Calculated properties

## Nb2Se9 [P-1], interstitial H, in the growth that favours it most
r2SCAN+rVV10 with HSE06 band edges results
formation energy with Fermi level in mid gap: 0.90 eV

## HgCd₂Se₂S [Cmc2₁], interstitial H atom, in the growth regime where the defect forms most readily
r2SCAN+rVV10 with HSE06 band edges results
formation energy with Fermi level in mid gap: 1.03 eV

## MoPt2GeSi2 [Pmc21]
r2SCAN results
elastic constant (C44): 72.1 GPa
elastic constant (C55): 103 GPa
elastic constant (C66): 121 GPa

## BaY₂O₄ [Cmcm], negative charge carriers (e⁻)
r2SCAN+SOC results
Seebeck coefficient at 900 K (doping 1e+18 per cm³): -585 μV/K
Seebeck coefficient at 900 K (doping 1e+19 per cm³): -387 μV/K
Seebeck coefficient at 900 K (doping 1e+20 per cm³): -198 μV/K
Seebeck coefficient at 900 K (doping 1e+21 per cm³): -61 μV/K

## Rh₄Pd₅Ge₄ [I4/m]
r2SCAN results
nearest neighbours (Rh–Ge): 2.44 Å
nearest neighbours (Pd–Ge): 2.56 Å

## HfO₂ (010) (Pbca) contacted by Os (101̄1) (P6₃/mmc)
r2SCAN+rVV10 with HSE06 band edges results
remark: this method failed a lab check: a barrier's change between two metals on one substrate
electron barrier: 2.22 eV
hole barrier: 3.79 eV

## LaInS3 [Pnma]
r2SCAN+SOC results
remark: The undoped crystal's own electrons and holes change the coefficient by 10 μV/K or more up to 10¹⁸ per cm³ at 900 K, and the second set's often at heavier doping and lower temperature too. Those values hang on the gap, and on giving electrons and holes the same relaxation time. r2SCAN usually makes a gap too narrow. HSE06 gives these bands a gap of 1.79 eV
undoped conductivity over relaxation time (a, 900 K): 0.0028 ×10¹⁸ per Ω m s
undoped conductivity over relaxation time (b, 900 K): 0.0062 ×10¹⁸ per Ω m s
undoped conductivity over relaxation time (c, 900 K): 0.0013 ×10¹⁸ per Ω m s

## KAgCoBr₅ [C2/c]
r2SCAN+U+rVV10 results
largest spin moment within a sphere: 2.59 μB
best other order less best altermagnet: -2.0 meV per magnetic atom

## Ti4Ni2O [Fd-3m]
HSE06 results
elastic constant C33: 312 GPa
elastic constant C44: 114 GPa
elastic constant C66: 114 GPa

## β-BiF₃
r2SCAN results
electron density of states mass: 13 m_e
effective density of conduction states at 300 K: 1.1e+21 per cm³
distance to the next conduction band: 0.00 eV
hole mass: 4.0 m_e
hole density of states mass: 9.2 m_e
effective density of valence states at 300 K: 7e+20 per cm³

## kesterite Cu₂BeSnSe₄, Sn antisite on the Cu site, Wyck. 2c, x/a = 0, y/b = 0.5, z/c = 0.25
r2SCAN with HSE06 band edges results
remark: further charges may be stable
unpaired electrons (charge +3): 0.00
unpaired electrons (charge +2): 1
unpaired electrons (charge +1): 0.00

## AlC3NS2Cl5 [P-1]
r2SCAN+rVV10 shifted to the HSE06 gap results
refractive index at long wavelengths: 2.08
electronic permittivity: 4.33
refractive index at 589 nm: 2.12
birefringence at long wavelengths: 0.600
birefringence at 589 nm: 1.207
onset of direct absorption at 1 per μm: 1.41 eV

## Li₄ZnN₃H₃ [Imm2]
r2SCAN results
nearest neighbours (N–H): 1.02 Å
nearest neighbours (Li–N): 1.96 Å
nearest neighbours (Zn–N): 2.02 Å

## Hg₅ZnS₂Te₄ [P3m1]
SOGGA results
elastic constant C44: 12.71 GPa
Poisson's ratio (Hill average): 0.362
longitudinal speed of sound in a polycrystal: 2.994 km/s
transverse speed of sound in a polycrystal: 1.392 km/s
elastic Debye temperature: 150.4 K

## Sc2NiSe [Cmcm]
r2SCAN results
field gradient Vzz (Ni): -4.15 ×10²¹ V/m²
field gradient's asymmetry (Ni): 0.53
quadrupole coupling size (Ni): 16.3 MHz
highest NQR line (Ni): 8.50 MHz
field gradient Vzz (Se): 2.92 ×10²¹ V/m²
field gradient's asymmetry (Se): 0.14

## CaTeO4 [Pbcn]
r2SCAN results
electron Frohlich coupling: 2.24
electron polaron binding: 143 meV
electron polaron mass: 0.88 m_e
hole Frohlich coupling: 7.75
mean longitudinal polar phonon: 62 meV

## orthorhombic perovskite PbZrO₃ [Pbam], hole transport
r2SCAN+SOC results
Seebeck coefficient at 900 K (doping 1e+18 per cm³): 703 μV/K
Seebeck coefficient at 900 K (doping 1e+19 per cm³): 505 μV/K
Seebeck coefficient at 900 K (doping 1e+20 per cm³): 308 μV/K
Seebeck coefficient at 900 K (doping 1e+21 per cm³): 125 μV/K

## Zr2Co2Pt [P4/mbm]
r2SCAN results
mean interband ε2 from 800 to 2500 nm: 39

## ZnO-WO₃-GeO₂ glass (molar ratio 68:20:12)
r2SCAN+rVV10 results
remark: a learned potential made the glass; this method failed its lab check; its conductivities tend to be low
Allen-Feldman thermal conductivity (100 K): 0.383 W/(m K)
Allen-Feldman thermal conductivity (150 K): 0.484 W/(m K)
Allen-Feldman thermal conductivity (200 K): 0.548 W/(m K)
Allen-Feldman thermal conductivity (250 K): 0.592 W/(m K)
Allen-Feldman thermal conductivity (400 K): 0.663 W/(m K)
Allen-Feldman thermal conductivity (500 K): 0.685 W/(m K)

## D019 WCo₃(101̄0) slab, outermost layer 2 Co, subsurface WCo
r2SCAN results
tensile surface stress averaged over directions: 2.1 N/m

## LaAuSe₂ [Pnnm]
HSE06 results
energy of formation: -1.45 eV/atom

## Sr₄AgZn [P4/mmm]
r2SCAN results
interband ε2 (3 eV): 3.9
interband ε2 (5 eV): 3.2

## RbAgCdCl₄ [P2₁/m]
HSE06 results
computed least direct gap: 3.81 eV
computed band gap with spin-orbit coupling: 3.76 eV

## GeHfO₃ [R3m]
GW (G₀W₀@HSE06) results
computed smallest direct gap: 5.560 eV